Computed values

crystal  method  remark  zero-frequency relative permittivity of the film's bulk crystal in the out-of-plane direction  bulk ε∞,zz of the film material (z along the film normal)
P42/nmc ZrO2(001) on Fm-3m ZrN(100)  r2SCAN+rVV10  this method missed its lab check  18.1  4.73
Fm-3m BaF2(110) on monolayer MoTe2  r2SCAN+rVV10  this method missed its lab check  7.33  2.30
rhombohedral aluminum fluoride (10-14) deposited on face-centered cubic aluminum(110)  r2SCAN+rVV10  this method missed its lab check  4.94  1.98